Calculated properties

Q: What does r2SCAN meta-GGA give for tetragonal La₂HfN₂Te₂ (I4/mmm)?
A: The electron density of states mass is 1.1 m_e, the effective density of conduction states at 300 K is 2.8e+19 per cm³, the distance to the next conduction band is 0.24 eV, the hole mass is 0.50 m_e, the hole density of states mass is 0.81 m_e and the effective density of valence states at 300 K is 1.8e+19 per cm³.